r2SCAN with HSE06's shift run on SiBCH glass (atomic ratio Si:B:C:H = 12:64:8:16, 2.343 g/cc) (remark: a learned potential made the glass; this method failed a lab check: refractive index) finished: n (λ = 633 nm) = 3.301
PBEsol run on Mn2Pd3Ni5 (P4/mmm) finished: density of states within about 0.2 eV of the Fermi energy = 1.363 states/eV per atom, spin polarisation of the electronic states near the Fermi level = -12.11 %, maximum spin magnetic moment on a single atom = 3.231 Bohr magnetons
HSE06 run on Rb3Se2S (P-62m) finished: calculated Eg^dir = 2.19 eV, calculated band gap with SOC = 1.77 eV, calculated smallest direct gap including spin–orbit coupling (SOC) = 2.09 eV
r²SCAN run on La2Pt8Sb (Amm2), Sb-121 Moessbauer spectrometry finished: Sb isomer shift δ (vs. InSb) = 2.60 mm/s, Sb quadrupole coupling constant = -3.10 mm/s, EFG tensor eigenvalue Vzz for Sb = 7.08 ×10²¹ V/m², ηQ(Sb) = 0.55
r²SCAN run on Cd2HgSeTe2 (Cm), sheared by +3.38% between the [001] and [010] axes finished: calculated band gap = 0.43 eV
r²SCAN run on Cs2Tl3F5 (C2/m) finished: EFG tensor eigenvalue Vzz for Cs = 1.14 ×10²¹ V/m², ηQ(Cs) = 0.17, size of the Cs NMR quadrupolar coupling CQ = 0.094 MHz, max. NQR freq. (Cs) = 0.020 MHz
r²SCAN run on CaNiSn4 (Cmcm) finished: unscreened plasma energy of the conduction electrons = 4.72 eV, smallest principal Drude plasma energy ħω_p = 2.73 eV, lowest-energy plasmon = 13.68 eV, quasi-static Q_LSPR (−ε1/ε2) at 633 nm = 0.29, total solar absorptance of an opaque surface = 33 %, light transmittance τv of a 10 nm layer = 18 %
LDA run on FePd2O6, neutral Fe vacancy in a sheet, 36-atom supercell, referenced to the pure elements (remark: doubtful: it includes the strain energy of another functional's geometry) finished: formation energy E_f = 6.64 eV